Simulation summary

We ran r2SCAN+U on Sr₃MnSn₂O₉ (P3̄m1) and found that its energy of formation is -2.52 eV per atom. When Rb₂Cd₂F₄BrCl (I4mm) (at 1 GPa) is calculated with PBEsol, the lowest optical phonon at the zone centre (negative if imaginary) is 56.57 cm⁻¹, the mean electronic relative permittivity is 2.671, the long-wavelength refractive index (mean over directions) is 1.634 and the birefringence (extraordinary less ordinary index) is 0.061. When a-HfSiOxNy (Hf:Si = 74:26, O:N = 57:43) is calculated with r2SCAN+rVV10 (remark: a learned potential made the glass; this method failed its lab check; its conductivities tend to be low), the Allen-Feldman thermal conductivity at 300 K is 0.711 W/(m K) and the thermal diffusivity at 300 K is 0.302 mm²/s. We ran r2SCAN on Ti₆CoNi (I4/mmm) and found that its plasma frequency is 2.45 eV, its rms Fermi velocity is 2.02 ×10⁵ m/s, its resistivity times mean free path is 18.3 ×10⁻¹⁶ Ω m², its lowest plasma frequency is 2.12 eV, its highest plasma frequency is 2.60 eV and its resistivity times mean free path along best axis is 16.2 ×10⁻¹⁶ Ω m².